Simulation summary

| formula | space group | theory | result |
|---|---|---|---|
| HfZrO | #31 | r²SCAN | total spin moment 0.00 μB per formula unit |
| Cu12Sb4S13 | I-43m | HSE06+D3 | magnetic moment 2.00 μB/formula unit |